DFT results

Compound & Space group & Method & Remark & Net moment [μB per atom] \\
\hline
hexagonal Ti$_{5}$Bi & #189 & r²SCAN & - & 0.01 \\
hexagonal Ta$_{3}$B$_{4}$As & #187 & r²SCAN & - & 0.00 \\
tetragonal HfZr$_{2}$Se$_{2}$ & #139 & r2SCAN+rVV10 & - & 0.00 \\
triclinic Li$_{2}$Fe$_{2}$Si$_{4}$O$_{11}$ & #2 & r2SCAN+U & the magnetic order is undecided & 0.42 \\
tetragonal Zr$_{4}$MnPd$_{3}$ & #123 & r²SCAN & - & 0.00 \\
Y3CuN & Cmcm & r²SCAN & - & 0.25 \\
Sr2FeAlO6 & P4/mmm & r2SCAN+U & - & 0.41 \\
orthorhombic V$_{3}$RuRh$_{4}$ & #38 & r²SCAN & - & 0.00 \\
rhombohedral Sr$_{7}$LaHf$_{2}$V$_{6}$O$_{24}$ & #166 & PBEsol & - & 0.00 \\
CuBCl4 & P-42c & r2SCAN+rVV10 & - & 0.00 \\
tetragonal Mg$_{30}$CoCrO$_{32}$ & #123 & r2SCAN+U & - & 0.08 \\
tetragonal Ag(BF$_{4}$)F & #85 & r2SCAN+rVV10 & - & 0.00 \\